Calculations on the V_Cd defect in Ag₄CdSi₂S₇ (Cc) with r2SCAN with HSE06 band edges (remark: further charges may be stable) yield a transition level above valence band (-1/-2) of 0.73 eV and a transition level below conduction band (-1/-2) of 1.65 eV.
With r2SCAN+rVV10, we obtain for In₅As₃Se₃ (Pmm2) a bulk over shear modulus of 2.26, a longitudinal sound speed of 3.39 km/s, a transverse sound speed of 1.79 km/s, a mean sound speed of 2.00 km/s, a Debye temperature of 194 K and a minimum lattice thermal conductivity of 0.41 W/(m K).
With r2SCAN+U+rVV10, we obtain for TlMnTiCl₆ (Cc) a formation energy of -1.6 eV per atom.
With PET-OMat-S (machine-learned potential), we obtain for Ga₂SiS (I4̄2d) (under uniaxial strain of +1% in the [100] direction) an energy relative to the unstrained cell of 0.471 meV/atom and a uniaxial stress, positive in tension of 0.677 GPa.
Calculations on TiMo3S6Te2 (P3m1) (+1.5% biaxial strain in the (0001) plane) with r2SCAN+D3(BJ) yield a lowest optical phonon at the zone centre (negative if imaginary) of 17.62 cm⁻¹.
With r2SCAN, we obtain for Pd₆Pt₂Sn (C2/m) a bulk modulus of 194 GPa.
With r2SCAN, we obtain for Zr6IrIn2 (P-62m) a magnetisation of 0.063 T and a spin polarisation at Fermi level of -18 %.
With r2SCAN+rVV10, we obtain for V2Te3 (C2/m) an elastic constant (C44) of 27.4 GPa, an elastic constant (C55) of 33.1 GPa, an elastic constant (C66) of 39.1 GPa, an elastic constant (C15) of 23.3 GPa, an elastic constant (C25) of -4.2 GPa and an elastic constant (C35) of -2.3 GPa.
With r2SCAN+U, we obtain for BaCaCoO₄ (P2₁/m) an elastic constant (C44) of 19.3 GPa, an elastic constant (C55) of 39.4 GPa, an elastic constant (C66) of 5.1 GPa, an elastic constant (C15) of -25.0 GPa, an elastic constant (C25) of -2.9 GPa and an elastic constant (C35) of -3.9 GPa.
Calculations on Na₄Ce₃NpS₈ (R3̄m) with r2SCAN shifted to the HSE06 gap yield a refractive index at long wavelengths of 2.22, an electronic permittivity of 4.95, a refractive index at 589 nm of 2.49, a birefringence at long wavelengths of 0.207, a birefringence at 589 nm of 0.435 and an onset of direct absorption at 1 per μm of 2.05 eV.
Calculations on AgSb₂F₁₁ (I4/mcm) with r2SCAN yield a strongest infrared line of 655 cm-1, a strongest infrared line's intensity of 610 km/mol, a total infrared intensity of 2617 km/mol and a highest polar longitudinal frequency of 709 cm-1.
With r2SCAN, we obtain for YbRhSn (P6̄2m) a states at the Fermi level per eV per atom of its element (Yb 5d) of 0.30, a states at the Fermi level per eV per atom of its element (Yb 4f) of 1.54, a states at the Fermi level per eV per atom of its element (Rh 4d) of 0.48, a states at the Fermi level per eV per atom of its element (Sn 5s) of 0.031 and a states at the Fermi level per eV per atom of its element (Sn 5p) of 0.48.